PBEsol+DMFT predicts that V2Sn3SSe9 in #156 (on the lattice of Ta2Sn3SSe9) has a γ of 75.58 mJ/(mol K²).
r²SCAN gives Pt2Al (Pt → Pd substitution at 6 of 16 Pt sites) a relative volume of formation of -5.97 %, a formation enthalpy ΔHf of -0.8870 eV/atom and an energy above competing phases of -0.0064 eV/atom.
PBEsol+DMFT predicts that VWIrNi in #47 has a γ of 6.280 mJ/(mol K²).
r²SCAN, harmonic, at constant volume gives Pd3CdH in #221 (element: H) an isochoric heat capacity at 298 K from r2SCAN harmonic lattice dynamics of 116.0 J/(mol K).
r²SCAN predicts that Ag9In2Ga in P4/mmm has a hull distance of 22 meV atom⁻¹, a cohesion energy of 2.81 eV per atom, a total DOS at the Fermi energy of 0.32 per eV per atom, a γ_bare of 9.0 mJ/(mol K²) and a ρ_calc of 9.83 g/cm3.
PBEsol+DMFT gives Co2Au3In2Bi in Pmm2 (at 8 GPa) a γ of 41.904 mJ/(mol K²).
r²SCAN gives YbCdGe in #189 a hull distance of 0.0 meV atom⁻¹, a cohesion energy of 2.93 eV per atom, a total DOS at the Fermi energy of 0.15 per eV per atom, a γ_bare of 1.08 mJ/(mol K²), a ρ_calc of 8.91 g/cm3 and a formation energy with SOC of -0.599 eV per atom.
Experiment gives Sc2S3 (Fddd) a standard entropy of 29.5 cal/(mol K) (298 K). r²SCAN predicts that scandium(III) sulfide (Sc2S3) in #15 has a lowest zone-center optical phonon frequency (negative if imaginary) of 116.1 cm⁻¹, a direction-averaged CLTE at 300 K of 10.70 10⁻⁶/K, a thermodynamic Grüneisen parameter γth at 300 K of 1.182, a heat capacity at constant pressure (300 K) of 113.30 J/(mol K) and a 298.15 K entropy of 129.40 J/(mol K).